Simulation summary

K2GeF6 (P-3m1) by DFT (PBEsol) => volume of the unit cell 127.5 Å³, number of formula units Z 1
YGaO3 (R3c) by DFT (r2SCAN) => unit cell volume (hexagonal axes, Z = 6) 335.8 Å³, volume per atom 11.19 Å³
TaW3Ir4 (Pmm2, no. 25) by DFT (r2SCAN) => unit cell volume 121.0 Å³, number of atoms in the cell 8, volume per atom 15.12 Å³
Hf2ZrTiN4 (R-3m, no. 166) by DFT (r2SCAN) => unit cell volume (hexagonal axes) 269.5 Å³, number of formula units Z 3
MgLaYO4 (I4mm, no. 107) by DFT (r2SCAN) => cell volume V 178.4 Å³, number of atoms in the cell 14
FePd3Ni2 (P2/m) by DFT (PBEsol) (remark: doubtful: it relaxed to a cell whose proportions differ from the given one's by over 8%) => unit cell volume (Z = 1) 76.93 Å³, volume per atom 12.82 Å³
TiNbC (P3m1, no. 156) by AM05 => volume of the conventional unit cell 39.79 Å³, number of atoms in the cell 3, volume per atom 13.26 Å³
SrAuSb (P-6m2) by DFT (r2SCAN) => cell volume (Z = 3) 255.0 Å³
Ag2CdZrTe4 (I-42m) by DFT (r2SCAN) => volume of the conventional unit cell (16 atoms) 543.9 Å³
Ba2AtBrF2 (P4mm) by r2SCAN+rVV10 => volume of the unit cell (6 atoms) 168.8 Å³
TiW3 (P2/m, no. 10) by EAM (force field) => conventional cell volume (Z = 1) 65.36 Å³, volume per atom 16.34 Å³
NbN (P63mc) by PET-OMAD-S (machine-learned potential) => unit cell volume (Z = 2) 51.31 Å³
Pb2TiTeO6 (P4mm, no. 99) by r2SCANh => unit cell volume (10 atoms) 152.2 Å³, volume per atom 15.22 Å³
Hg3SeTe2 (Imm2, no. 44) by Stillinger-Weber (force field) => cell volume V (12 atoms) 381.0 Å³
Ag8In3Au (R3m, no. 160) by HSEsol => cell volume V (hexagonal axes) 688.0 Å³, number of atoms in the cell 36
K6BiH2Br (Fm-3m, no. 225) by r2SCAN+rVV10 => unit cell volume (Z = 4) 1221 Å³, volume per atom 30.53 Å³